Computed values

Formula & Space group & Theory & Voigt–Reuss–Hill shear modulus [GPa] & Hill-averaged Young's modulus [GPa] & Second-order elastic constant C$_{11}$ [GPa] & Second-order elastic constant C$_{12}$ [GPa] & Second-order elastic constant C$_{44}$ [GPa] & ν$_{VRH}$ & experiment \\
\hline
half-Heusler HfNiSn & F-43m & PET-OMAD-S (machine-learned potential) & 70.10 & 176.7 & 234.7 & 66.71 & 62.10 & 0.260 & shear modulus = 65.9 GPa (half-Heusler, isotropic polycrystal, printed as c44, RUS), Young's modulus = 161.1 GPa (half-Heusler, polycrystal, hot-pressed, RUS), Poisson's ratio = 0.223 (half-Heusler, polycrystal, hot-pressed) \\